Computed values

formula; method; remark; conduction band lineup (In0.625Al0.0625Ga0.3125Sb measured from InSb) [eV]; valence band lineup (InSb measured from In0.625Al0.0625Ga0.3125Sb) [eV]; calculated E_g(InSb) [eV]; calculated E_g(In0.625Al0.0625Ga0.3125Sb) [eV]
InSb/In0.625Al0.0625Ga0.3125Sb heterojunction on InSb(001); HSE06 + spin-orbit coupling; a layer has next to no gap; -0.048; -0.066; 0.077; -0.037